Calculated properties

Task: estimate the DFT (LDA) result for hexagonal FeO (iron monoxide) (space group P6$_{3}$mc) (with the lattice vectors of CoO).
Answer: magnetic moment 1.02 μB per atom

Task: estimate the hybrid DFT (HSE06) result for rhombohedral rubidium cerium sulfide RbCeS$_{2}$ (space group R-3m) (-1.2% [1-100] uniaxial strain).
Answer: magnetic moment 0.25 μB per atom

Task: estimate the TM result for hexagonal barium nickel oxide BaNi$_{4}$O$_{7}$ (space group P6$_{3}$/m).
Answer: magnetic moment 0.33 μB per atom

Q: What does DFT (r2SCAN) give for tetragonal intermetallic Ti$_{9}$Mo$_{3}$Al$_{4}$ (space group P4/mmm)?
A: The magnetic moment is 0.00 μB per atom.

Q: What does DFT (r2SCAN) give for hexagonal intermetallic MgTi$_{3}$ (space group P-6m2)?
A: The magnetic moment is 0.00 μB per atom.

Task: estimate the DFT (PBEsol) result for BaGd2Se3 (space group C2/m) (-0.8% biaxial strain in the (100) plane).
Answer: magnetic moment 0.00 μB per atom

Task: estimate the DFT (r2SCAN) result for orthorhombic gold chromium tin selenide AuCrSnSe$_{3}$ (space group Cmcm).
Answer: magnetic moment 0.50 μB per atom

Task: estimate the DFT (r2SCAN) result for tetragonal Co$_{4}$Eu$_{2}$GeSi$_{3}$ (space group P4mm).
Answer: magnetic moment 0.01 μB per atom